Simulation summary

| crystal | symmetry | theory | result |
|---|---|---|---|
| Ca4PbTi3O12 | #4 | r²SCAN | volume of the unit cell 471.6 Å³; number of atoms in the cell 40; volume per atom 11.79 Å³ |
| NbV5C2As2 | #38 | r²SCAN | cell volume V 248.6 Å³; number of atoms in the cell 20 |